Compound, Symmetry, Case, Theory, Remark, Result, lab value
Sr3CaN2Br2, "R-3m, No. 166", -, r2SCAN+D3(BJ), -, effective mass of electrons 0.48 m₀, -
YIn15N16, "I-43m, No. 217", -, r2SCAN+rVV10, -, average volume per atom 16 Å^3/atom, -
MoO3, Pc, -, DFT-r2SCAN, -, NLO coefficient d_powder 37.2 pm/V; max. d_SHG (all polarizations parallel) 49.1 pm/V; Miller's ratio 0.415 pm/V, -
BaCa2Y6O12, "P-6, No. 174", at 600 kelvin, DFT-r2SCAN, -, lattice thermal conductivity along the a axis within a single 100 nm grain 1.3 W/(m·K); b-axis lattice thermal conductivity of a single 100 nm grain 1.3 W/(m·K); lattice thermal conductivity along the c axis within a single 100 nm grain 2.8 W/(m·K), -
Ba2LaTaO6, "C2/m, No. 12", (001) in-plane biaxial strain of -1%, DFT-HSE06, -, computed lowest direct bandgap 5.220 eV, -
Ca2Ni3P4, "P-4m2, No. 115", -, DFT-PBEsol, without LO-TO splitting, highest phonon wavenumber at q = 0 (without LO–TO splitting) 389 cm⁻¹, -
EuBi2S4, Pnma, -, DFT-r2SCAN, -, modulus of the Eu atomic spin moment with SO coupling 6.70 μ_B; spin contribution to the total magnetic moment with SOC 6.82 μB per formula unit, -
P-3m1 Sb2Te(0001) on P21/m PbTi3O7(001), -, -, r2SCAN+rVV10, this method failed a lab check: work of separation, W_sep 0.355 J/m^2, -
Co4Ni, "P213, No. 198", -, DFT-r2SCAN, -, formation energy per atom 0.1 eV atom⁻¹, -
Ta3GeC2, "P63/mmc, No. 194", -, DFT-r2SCAN, -, modulus of elasticity in shear 114 GPa; Young's modulus (Y) 297 GPa; ν 0.30; crystallographic density Dx 13.5 g/cm³; incompressibility K 251 GPa; universal anisotropic index 0.40, -
PaNiRh2, "P4/mmm, No. 123", -, DFT-r2SCAN, -, "optical dielectric constant (real part, 633 nm) 15; ε″(633 nm) 18", -
RbGaTe2, "I4/mcm, No. 140", -, rVV10, -, average volume per atom 35 Å^3/atom, -
NaCmTe2, "R-3m, No. 166", -, r2SCAN+rVV10, -, total magnetization 0.00 μB per formula unit, -
TlBaSrYCu2O7, Pm, -, DFT-HSE06, -, magnitude of the largest Cu magnetic moment within atomic spheres 0.68 μ_B, -
MgZn5Te6, P3m1, -, DFT-PBEsol, -, formation energy per atom -0.5 eV atom⁻¹, -
Cu2PdGe, Fmmm, -, DFT-r2SCAN, -, average volume of copper atoms by Bader partitioning 11.6 Å3; average volume of palladium atoms by Bader partitioning 15.8 Å3; average volume of germanium atoms by Bader partitioning 14.2 Å3, -
Ag4Ga2Al3, "P3m1, No. 156", -, DFT-r2SCAN, -, average Ag Bader charge -0.41 e; average Ga Bader charge -0.19 e; average Al Bader charge 0.67 e, -
NbVAl, Imma, -, DFT-r2SCAN, -, "resistivity × MFP, worst axis 20.7 ×10⁻¹⁶ Ω m²", -
BaAu2GaGe, "P4/nmm, No. 129", -, DFT-r2SCAN, -, "resistivity × MFP, worst axis 53.9 ×10⁻¹⁶ Ω m²", -
scandium oxyiodide, "C2/m, No. 12", "(100) surface, terminated by I over I and 2 Sc, from the bulk band edges", DFT-HSE06, -, valence band maximum below the vacuum level 6.3 eV, -
LaCu2Ga5, Immm, -, DFT-r2SCAN, -, L* 86; a* -1; CIE 1976 b* coordinate 2; CIELAB chroma C* 2, -
RbK2SbBr6, R3, "neutral Sb vacancy, 40-atom cell, from the pure elements", DFT-r2SCAN, -, formation energy E_f 5.3 eV, -
Hf4GaC2Se, P-6m2, -, DFT-r2SCAN, -, absorptive part ε2 of the interband dielectric function averaged from 800 to 2500 nm 28, -
CaLu2O4, "Pnma, No. 62", "(100) surface, terminated by Ca over O, from the bulk band edges", DFT-r2SCAN, -, valence band maximum below the vacuum level 4.4 eV, -
Cd2Si2AsP3, "C2, No. 5", "point defect In(Cd), at the allowed chemical potentials that minimize its formation energy", r2SCAN with HSE06 band edges, -, defect formation energy at the valence band maximum (q = +1) -0.63 eV; defect formation energy at the valence band maximum (q = 0) 1.25 eV; defect formation energy at the valence band maximum (q = -1) 3.59 eV, -
"Cd0.75Mg0.25S0.1875Te0.8125/MgTe interface, strained to CdTe (001)", -, -, HSE06 with spin–orbit coupling, -, conduction band step from the first layer to the second layer 1.01 eV; valence band step from the second layer to the first layer 0.459 eV; computed band gap Eg of the first layer 1.47 eV; computed band gap Eg of the second layer 2.93 eV, -
BaMoxZr1−xO3 (x = 0.75), "P4/mmm, No. 123", random alloy, r2SCAN+U, -, ΔH_mix -13.0 meV/atom; regular-solution interaction parameter -0.347 eV per shared site; net magnetic spin moment μ_spin 0.00 μB/atom; crystallographic density Dx 6.68 g/cm³; excess volume relative to Vegard's law 0.3 %, -
FeZrBr6, C2/c, -, r2SCAN+U+rVV10, -, magnetic moment per atom 0.0 μB/atom, -
C16H10ClCuN5O, "P-1, No. 2", -, r2SCAN+rVV10, -, magnitude of e²qQ/h at the O site 7.40 MHz; frequency of the uppermost O NQR line 2.10 MHz; electric field gradient Vzz at Cl 34.2 ×10²¹ V/m²; Cl-site field-gradient asymmetry parameter 0.10; magnitude of e²qQ/h at the Cl site 67.6 MHz; frequency of the uppermost Cl NQR line 33.9 MHz, -
SiP2, Pa-3, on the lattice of GeP2, DFT-PBEsol, -, computed band gap 0.0 eV, unstrained SiP2 (phase not stated): band gap 2.0 eV
Ba4Sn5Ge2, "P2/m, No. 10", -, DFT-r2SCAN, -, g(EF) 0.51 per eV per atom, -
ordered Ba0.5Sr0.5F2, "I41/amd, No. 141", -, DFT-r2SCAN, -, √⟨u²⟩ per Cartesian component for Ba at 0 K 0.036 angstrom; √⟨u²⟩ per Cartesian component for Sr at 0 K 0.040 angstrom; √⟨u²⟩ per Cartesian component for F at 0 K 0.065 angstrom, -